First-principles data

orthorhombic Mg2VN3 in Cmc21, no. 36 | r2SCAN meta-GGA | energy above hull 0.0 meV/atom | cohesive energy 4.90 eV/atom | density 3.27 g/cm³
Ca2Si8PoO20 in I422 | r2SCAN meta-GGA | energy above hull 16 meV/atom | cohesive energy 6.14 eV/atom | density 3.41 g/cm³ | formation energy with spin-orbit coupling -2.873 eV/atom
triclinic C13H16ClNOS in P-1, no. 2 | r2SCAN+rVV10 | energy above hull 170 meV/atom | cohesive energy 4.69 eV/atom | density 1.42 g/cm³
Li2Pb2US6 in C2/m | r2SCAN+rVV10 | energy above hull 60 meV/atom | cohesive energy 4.20 eV/atom | density 5.35 g/cm³ | formation energy with spin-orbit coupling -1.092 eV/atom
monoclinic Ba2LaTaO6 in C2/m, no. 12 | r2SCAN meta-GGA | energy above hull 0.0 meV/atom | cohesive energy 6.68 eV/atom | density 7.08 g/cm³ | formation energy with spin-orbit coupling -3.375 eV/atom
NaNi(SO4)2 in P-3 | r2SCAN+U | energy above hull 86 meV/atom | density 3.22 g/cm³
tetragonal Tl6SeI4 in P4/mnc, no. 128 | r2SCAN+rVV10 | energy above hull 0.0 meV/atom | cohesive energy 2.71 eV/atom | density 7.46 g/cm³ | formation energy with spin-orbit coupling -0.576 eV/atom [observed: density 7.4 g/cm³ (tetragonal), formation enthalpy -609.7 kJ/mol (298 K, EMF)]
Li2SrSiO4 in P3121 | r2SCAN meta-GGA | energy above hull 0.0 meV/atom | cohesive energy 5.52 eV/atom | density 3.56 g/cm³
Cs2KGdBr6 in Fm-3m | r2SCAN+rVV10 | energy above hull 26 meV/atom | cohesive energy 3.66 eV/atom | density 3.92 g/cm³
monoclinic Sr3Sn2MoO9 in C2/m, no. 12 | r2SCAN+U | energy above hull 42 meV/atom | density 6.17 g/cm³ | formation energy with spin-orbit coupling -2.548 eV/atom
NaTlCu2F8 in I422 | r2SCAN meta-GGA | energy above hull 0.0 meV/atom | cohesive energy 3.62 eV/atom | density 5.80 g/cm³ | formation energy with spin-orbit coupling -2.106 eV/atom
orthorhombic Lu3RuO7 in Amm2, no. 38 | r2SCAN meta-GGA | energy above hull 0.0 meV/atom | cohesive energy 6.56 eV/atom | density 9.10 g/cm³